Computed values

When O-site F in orthorhombic ZnMoTeO6 (P21212) (crystallographic site 4c, frac. coords. [0.22, 0.67, 0.11]) is calculated with r2SCAN+rVV10 with HSE06 band edges, the E_ZPL (hole capture, initial charge 0) is 3.32 eV, the Franck–Condon shift for hole capture at charge 0 is 0.98 eV, the mean energy of the phonons coupled to hole capture by a centre of charge 0 is 70 meV, the lower limit of the Huang-Rhys parameter for hole capture at q = 0 is 14.1, the classical hole capture barrier from the configuration coordinate diagram (initial charge 0) is 1.39 eV and the peak emission energy Eem for hole capture at charge 0 (if radiative) is 2.34 eV. We ran r2SCAN+rVV10 on a 2D sheet of monoclinic cobalt(III) chloride (C2/m) (1-layer-thick film) and found that its energy of cleavage is 0.24 J/m2. When a F-43m SiC (111)B/P63/mmc MoTe2 (0001) junction is calculated with r2SCAN+rVV10, the work of interfacial separation is 0.69 J/m2, the shortest interatomic distance across the interface is 2.64 Å and the interface dipole barrier is 0.66 eV. We ran r2SCAN+U on triclinic RbKFeO3 (P-1) and found that its electron m* at 4° relative to the a axis is 1.5 m0 and its electron effective mass at 13° from the b axis is 9.3 m0. Experimentally, ZnS (phase not stated) has a refractive index of 2.4 (approximate). Experimentally, ZnS (wurtzite, P63mc) has a size of the birefringence of 0.02. Experimentally, ZnS (zincblende, F-43m) has an electronic permittivity of 5. We ran r2SCAN shifted to the HSE06 gap on trigonal zinc sulfide (P3m1) and found that its refractive index in the long-wavelength limit is 2.28, its high-frequency dielectric constant is 5.21, its real part of the complex refractive index at 589 nm is 2.37, its birefringence in the long-wavelength limit is 0.004, its birefringence at 589 nm is 0.005 and its Abbe number is 20. We ran r2SCAN shifted to the HSE06 gap on hexagonal BaHgO2 (P6322) and found that its direct absorption onset at α = 1 μm⁻¹ is 4.21 eV, its theoretical optical absorption onset relative to Eg is 0.41 eV, its direct absorption onset at α = 10 μm⁻¹ is 4.91 eV, its linear absorption coefficient (direct transitions, 589 nm) is 0.00 per μm and its theoretical maximum power conversion efficiency of a 0.5 μm thick solar cell from direct absorption is 0.0 %. We ran r2SCAN+rVV10 on K2PdVS4 (Fddd) and found that its enthalpy of formation is -1.08 eV atom⁻¹. When LaGaF6 (R-3m) is calculated with DFT (r2SCAN), the Ga quadrupolar coupling constant CQ (absolute value) is 8.90 MHz, the highest ν_NQR(Ga) is 4.45 MHz, the electric field gradient Vzz at F is -7.94 ×10²¹ V/m² and the asymmetry parameter of the electric field gradient at F is 0.99. We ran DFT (r2SCAN) on tetragonal MgPd4Si2 (P42/mnm) (non-spin-polarized) and found that its volume per atom is 15.7 Å3/atom. We ran SevenNet-0 (machine-learned potential) on monoclinic Ca3AsF3 (P21/m) and found that its softest optical mode frequency at q = 0 (negative if unstable) is -65.85 1/cm. We ran DFT-LDA on the (010) facet of orthorhombic chromium diarsenide (Cmc21) (film 17.0 angstroms in thickness) (remark: doubtful: it includes the strain energy of another functional's geometry) and found that its surface energy is 1.25 J/m2. We ran DFT (r2SCAN) on orthorhombic Ti6PtGa5 (Immm) and found that its G-modulus is 70.3 GPa, its E-modulus is 179 GPa, its Poisson ratio is 0.28, its calculated density is 7.42 g cm⁻³, its bulk modulus B is 133 GPa and its elastic anisotropy (universal index) is 0.75. We ran HSE06+SOC on electrons in Mg2OSe (Pmmn) and found that its peak thermoelectric power factor per relaxation time at 300 K is 6.5 ×10¹⁰ W/(m K² s), its peak thermoelectric power factor per relaxation time at 600 K is 23 ×10¹⁰ W/(m K² s) and its peak thermoelectric power factor per relaxation time at 900 K is 46 ×10¹⁰ W/(m K² s). We ran SevenNet-l3i5+D3(BJ) (machine-learned potential) on tetragonal Sr4ZnS5 (I4/mmm) and found that its softest optical mode frequency at q = 0 (negative if unstable) is -172.0 1/cm. When orthorhombic MnRh6Zn5 (Cmmm) is calculated with DFT (r2SCAN), the PDOS(EF) of manganese 3d orbitals per eV per atom of Mn is 0.60, the PDOS(EF) of rhodium 4d orbitals per eV per atom of Rh is 0.78 and the PDOS(EF) of zinc 3d orbitals per eV per atom of Zn is 0.022. When a Ta2C/Ge (100) stack is calculated with r2SCAN with HSE06 band edges (remark: this method failed its lab check), the n-type SBH is 0.51 eV and the p-type SBH is 0.14 eV. We ran DFT (r2SCAN) on Y2FePt9 (P4/mmm) and found that its volume per atom is 16.4 Å3/atom. We ran DFT (r2SCAN) on orthorhombic SrCoGe2 (Cmcm) and found that its minimum Co–Ge interatomic distance is 2.42 Å and its minimum Sr–Ge interatomic distance is 3.16 Å. We ran DFT (PBEsol) on hexagonal YIr3AlB (P63/mmc) and found that its volume per atom is 15.1 Å3/atom. When a random solid solution of Fe0.75Rh0.25Ga3 (P42/mnm) is calculated with DFT (r2SCAN), the volume per atom is 16.1 Å3/atom. We ran r2SCAN+rVV10 on ML TiS3 on a NbC (100) electrode (remark: the sheet didn't stay whole) and found that its unrelaxed work of adhesion is 0.861 J/m2, its interlayer distance is 2.948 Å, its WF of the contact is 3.713 eV and its E_vac(with sheet) − E_vac(without sheet) is 1.164 eV. We ran r2SCAN+rVV10 on RbIBr4 (C2/c) and found that its splitting of the top two valence bands is 0.09 eV. When monoclinic AuGeAs2 (C2/m) (biaxial ε∥ = +0.75%, (010) plane) is calculated with PET-OMat-S (machine-learned potential), the volume per atom is 20.9 Å3/atom. When the BaHf0.75Ge0.25O3–BaSnO3 heterointerface on NdScO3(001) is calculated with a dielectric-dependent hybrid+SOC, the VBO (BaHf0.75Ge0.25O3 relative to BaSnO3) is 0.212 eV, the theoretical bandgap of BaHf0.75Ge0.25O3 is 6.030 eV and the theoretical bandgap of BaSnO3 is 3.632 eV.